We ran r2SCAN on MgZnIn [F-43m, no. 216] and found that its nearest-neighbour Mg–Zn distance is 2.76 angstrom and its nearest-neighbour Zn–In distance is 2.76 angstrom.
When RbNa2BiCl6 [R3] is calculated with r2SCAN+rVV10, the nearest-neighbour Bi–Cl distance is 2.69 angstrom, the nearest-neighbour Na–Cl distance is 2.73 angstrom and the nearest-neighbour Rb–Cl distance is 3.17 angstrom.
When RbK2NpF6 [P2_1/c, no. 14] is calculated with r2SCAN, the nearest-neighbour Np–F distance is 2.30 angstrom, the nearest-neighbour K–F distance is 2.60 angstrom and the nearest-neighbour Rb–F distance is 2.68 angstrom.
When Sr3Zn2Ga4 [P-6m2, no. 187] is calculated with r2SCAN, the d_NN(Ga–Ga) is 2.50 angstrom, the nearest-neighbour Zn–Ga distance is 2.50 angstrom, the d_NN(Zn–Zn) is 2.50 angstrom and the nearest-neighbour Sr–Ga distance is 3.41 angstrom.